Computed values

formula & space group & theory & result \\
\hline
Ca5Pd3N5 & P4/mmm & r²SCAN & unit cell volume 208.0 Å³; number of formula units Z 1 \\
trigonal Zr5Tl6C4 & P-3m1 & r²SCAN & unit cell volume (Z = 1) 295.9 Å³ \\
tetragonal Pb6CdSe7 & I4/mmm & GGA-PBEsol & unit cell volume (Z = 2) 773.2 Å³ \\
Hf3Pt3Ge2C & I-4m2 & rev-vdW-DF2 & unit cell volume (18 atoms) 332.2 Å³ \\